Computed values

monoclinic ordered MoSe$_{0.5}$Te$_{1.5}$ (P2/m); rVV10; unit cell volume: 303.4 Å³; number of atoms in the cell: 12; volume per atom: 25.28 Å³
monoclinic Al$_{2}$LuMg$_{3}$N$_{3}$O$_{3}$ (C2/m); r²SCAN; unit cell volume (Z = 2): 235.8 Å³
orthorhombic NiCoFe (Imm2); PET-OMat-S (machine-learned potential); cell volume: 66.54 Å³; number of formula units Z: 2
monoclinic HgTe (P2/c); r²SCAN; conventional cell volume (Z = 6): 395.3 Å³
trigonal GaB$_{2}$As$_{3}$ (P3m1); HSE12; unit cell volume (6 atoms): 98.32 Å³
orthorhombic Zn$_{5}$FeSc$_{6}$ (Immm); PET-OMat-S (machine-learned potential); unit cell volume (24 atoms): 435.4 Å³
tetragonal CrK$_{2}$H$_{5}$ (P4/mmm); GGA-PBEsol (remark: not the ground state); conventional cell volume (8 atoms): 124.8 Å³
tetragonal NiCuRh$_{4}$W$_{2}$ (P4/nmm); GGA-PBEsol; unit cell volume: 213.7 Å³; number of formula units Z: 2
orthorhombic BaTeSeS (Pmm2); HSE12s; unit cell volume (4 atoms): 120.0 Å³
cubic RhAgTl$_{2}$Cl$_{6}$ (Fm$\bar{3}$m); OFR2; unit cell volume (Z = 4): 956.2 Å³; volume per atom: 23.91 Å³
SiTe2Se2 (P1); r2SCAN+rVV10; volume of the unit cell: 150.3 Å³; number of formula units Z: 1
beta-Zn$_{3}$As$_{2}$O$_{6}$; GGA-PBEsol; cell volume (44 atoms): 680.1 Å³
tetragonal MoB (I4$_{1}$/amd); r2SCAN+D3(BJ); conventional cell volume: 162.8 Å³; number of atoms in the cell: 16
hexagonal Ni$_{3}$MgB$_{2}$ (P6$_{4}$22); r²SCAN; volume of the unit cell: 176.6 Å³; number of atoms in the cell: 18; volume per atom: 9.810 Å³
AgCuIn2Te4 (silver copper indium telluride) (I-4, tetragonal); r²SCAN; unit cell volume: 513.9 Å³; number of atoms in the cell: 16; volume per atom: 32.12 Å³
tetragonal Hf$_{2}$Fe$_{2}$Ca$_{3}$SiO$_{12}$ (I4$_{1}$/acd); r2SCAN+U; unit cell volume (Z = 8): 1997 Å³; volume per atom: 12.48 Å³